monoclinic Sb2O5 in C2/c, no. 15, holes by r2SCAN with spin–orbit coupling (remark: The undoped crystal's own electrons and holes change the coefficient by 10 μV/K or more up to 10¹⁸ per cm³ at 900 K, and the second set's often at heavier doping and lower temperature too. Those values hang on the gap, and on giving electrons and holes the same relaxation time. r2SCAN usually makes a gap too narrow. HSE06 gives these bands a gap of 2.34 eV) => thermoelectric power at 300 K and a carrier density of 1e+18 cm⁻³ 727 μV K⁻¹, thermoelectric power at 300 K and a carrier density of 1e+19 cm⁻³ 529 μV K⁻¹, thermoelectric power at 300 K and a carrier density of 1e+20 cm⁻³ 336 μV K⁻¹, thermoelectric power at 300 K and a carrier density of 1e+21 cm⁻³ 167 μV K⁻¹